Calculated properties

With r2SCAN0, we obtain for NbI5 (space group P-1, #2) a cell volume V (12 atoms) of 503.9 Å³. Calculations on Fe2P-type Pt2Ge with rev-vdW-DF2 yield a conventional cell volume of 140.4 Å³ and a number of atoms in the cell of 9. With PBE, we obtain for PrIrGe (space group Pnma) a unit cell volume of 246.6 Å³ and a number of formula units Z of 4. With rVV10, we obtain for Co3NiO8 (space group R-3m) a unit cell volume (hexagonal axes) of 364.1 Å³ and a number of atoms in the cell of 36. With OFR2, we obtain for Hf2WRu (space group P4/mmm, #123) a conventional cell volume of 69.00 Å³ and a number of formula units Z of 1. Calculations on Ba3Ag2Sn3 (space group Cmcm, #63) with r²SCAN yield a cell volume of 1089 Å³, a number of atoms in the cell of 32 and a volume per atom of 34.03 Å³. With PBEsol, we obtain for WMo2 (space group P-1, #2) a cell volume of 92.91 Å³, a number of atoms in the cell of 6 and a volume per atom of 15.48 Å³. With mBEEF, we obtain for KMgTeI (space group P3m1, #156) a cell volume of 154.9 Å³ and a number of atoms in the cell of 4. With PBE, we obtain for BeCdSi2P4 (space group I-4, #82) a unit cell volume of 306.5 Å³ and a number of atoms in the cell of 16. With r²SCAN, we obtain for Ti2NbPb (space group P4/mmm, #123) a unit cell volume of 75.16 Å³, a number of atoms in the cell of 4 and a volume per atom of 18.79 Å³. With r²SCAN, we obtain for Gd2Ru3Ge5 (space group Ibam) a unit cell volume of 708.0 Å³, a number of atoms in the cell of 40 and a volume per atom of 17.70 Å³. With r2SCAN+D3(BJ)-ATM, we obtain for CaO3 (space group Aea2, #41) a volume of the unit cell (Z = 4) of 190.9 Å³.